CdAlSbS (I212121) by HSE06 → E_f -0.53 eV atom⁻¹
cubic ordered In0.75Al0.25As (P-43m), negative charge carriers (e⁻) by r2SCAN + spin-orbit coupling (remark: The undoped crystal's own electrons and holes change the coefficient by 10 μV/K or more up to 10¹⁸ per cm³ at 900 K, and the second set's often at heavier doping and lower temperature too. Those values hang on the gap, and on giving electrons and holes the same relaxation time. r2SCAN usually makes a gap too narrow. HSE06 gives these bands a gap of 0.93 eV) → S at carrier concentration 1e+18 cm⁻³ and T = 900 K -276 μV K⁻¹, S at carrier concentration 1e+19 cm⁻³ and T = 900 K -128 μV K⁻¹
cubic diamond (carbon), [001], [110] shear strain component = +3.38% by HISS → lowest Γ-point phonon frequency excluding acoustic modes (imaginary reported as negative) 1388 1/cm
orthorhombic Ti-Au-Ga compound TiAuGa (Immm) by r²SCAN → abs(m_spin) on Ti (SOC) 0.81 Bohr magnetons
hexagonal Ta4AlC3 (tantalum aluminum carbide) (P6_3/mmc) by r²SCAN → volumetric mass density 12.78 g/cm³, signed distance to the hull of all other phases (positive above) 4 meV atom⁻¹, E_coh 7.94 eV atom⁻¹, N(EF) 0.35 per eV per atom; vs observed: density = 13.2 g/cm³ (β (413 MAX phase), theoretical density from lattice parameters)
Tl2Cu2ZrTe4 (C222) by r2SCAN+rVV10 → average volume per atom 29.1 Å^3/atom
LaMg4Ir2 (P42/mnm) by r²SCAN → calculated bandgap energy 0.00 eV
trigonal ordered Hf1.5Zr0.5NS (P3m1) by PBEsol (remark: without LO-TO splitting) → highest-frequency Γ mode without LO–TO splitting 555 1/cm
Tl2Ag2GeTe4 (Fmm2) by HSE06 → calculated bandgap energy 0.72 eV
HfZrMoPt (F-43m) by r²SCAN → number of 5d electrons per hafnium atom in filled states 2.9, normalized first moment of the occupied Hf 5d projected density of states about EF -2.58 eV, number of 4d electrons per zirconium atom in filled states 3.0, normalized first moment of the occupied Zr 4d projected density of states about EF -2.59 eV, number of 4d electrons per molybdenum atom in filled states 5.6, normalized first moment of the occupied Mo 4d projected density of states about EF -1.61 eV
monoclinic Na2PdO3 (sodium palladium oxide) (C2/m), calculated at 300 K by r²SCAN → upper cut-off frequency enclosing 50% of the integrated spectral thermal conductivity κ(ω) for 100 nm grains 110 1/cm, upper cut-off frequency enclosing 90% of the integrated spectral thermal conductivity κ(ω) for 100 nm grains 242 1/cm
cubic rubidium hexachloroplumbate (Fm-3m) by r2SCAN+rVV10 → E_f -1.63 eV atom⁻¹; vs observed: formation enthalpy = -1293 kJ/mol (single crystal, 298 K)
monoclinic Li2CeCu2S4 (lithium cerium copper sulfide) (C2/m) by r2SCAN + spin-orbit coupling → spin-orbit-induced spin splitting in the valence band 0.00 meV, valence-band spin-splitting coefficient α 0.00 eV Å, spin splitting of the conduction band 0.00 meV, spin-splitting strength α in the conduction band 0.00 eV Å
tetragonal ordered YGa2.5Al0.5 (I4/mmm) by r²SCAN → density of states at the Fermi level 0.43 per eV per atom
SrAgVO4 (P21/m) by r²SCAN → energy spacing of the two uppermost valence bands 0.09 eV
trigonal YSc2N3 (yttrium scandium nitride) (P-3m1), N_{i} defect by r2SCAN with HSE06 band edges (remark: further charges may be stable) → E_CBM - E(+3/+2) 0.79 eV, E(+2/+1) - E_VBM 0.37 eV, E(+1/0) - E_VBM 0.75 eV
tetragonal Na2FrAsS4 (I-42m) by r2SCAN+rVV10 shifted to the HSE06 gap → n(0) 1.97, ε∞ 3.88, index of refraction n for 589 nm light 2.04, Δn(λ → ∞) 0.021, birefringence (λ = 589 nm) 0.022, Abbe number Vd 20
B2 nickel monosilicide (Pm-3m) by r²SCAN → F_vib(50 K) 38 meV atom⁻¹, F_vib(100 K) 35 meV atom⁻¹, F_vib(200 K) 20 meV atom⁻¹, F_vib(298 K) -6 meV atom⁻¹, F_vib(600 K) -126 meV atom⁻¹, F_vib(1000 K) -343 meV atom⁻¹
MgHfNi2Bi2 (I-42d), at 600 K by r²SCAN → phonon frequency below which 50% of the heat is carried 49 1/cm, phonon frequency below which 90% of the heat is carried 94 1/cm
(11-20)-oriented rhombohedral lithium antimonate surface (R-3c), slab thickness = 10.4 Å by PBEsol → surface electron affinity 6.20 eV
I-42d CuInS2(110) on P-4m2 Si3Ge(112) [diamond structure (110)] by r2SCAN+rVV10 with HSE06 band edges (remark: not checked against measurements) → valence band offset (CuInS2 relative to Si3Ge) -0.76 eV, conduction band offset (CuInS2 relative to Si3Ge) -0.40 eV
film of monoclinic Nb6C5(110) on orthorhombic Ag3PSe4(010) by r2SCAN+rVV10 (remark: this method failed a lab check: work of separation) → work of separation 2.26 J/m^2
triclinic Bi4Ta2O11 (bismuth tantalum oxide) (P-1), H_{i} defect by r2SCAN with HSE06 band edges → no-phonon line energy for hole trapping by the defect in charge state -1 2.82 eV, Franck–Condon shift for hole capture at charge -1 2.14 eV
BaHfBr6 (C2/m) by r2SCAN+rVV10 → effective mass of electrons 1.30 m_0